Compound  Space group  Functional  Result
SrMg5Bi4  P-3m1  r2SCAN+rVV10  basal-plane hole effective mass 0.90 m₀; hole effective mass along c 0.12 m₀
KTl(SH)2  I4/m  DFT-r2SCAN  basal-plane hole effective mass 0.77 m₀; hole effective mass along c 1.0 m₀
Na2CaCeSe4  P2/m  r2SCAN+rVV10  hole mass 3° off [101] 1.1 m₀; hole mass 3° off [10−1] 3.1 m₀; hole effective mass along [010] 3.2 m₀
SrCaCe2As4  P2/m  r2SCAN+rVV10  hole effective mass along [010] 1.3 m₀; valence-band hole effective mass at an angle of 9° to c 1.3 m₀; mh* (9° from a*) 1.5 m₀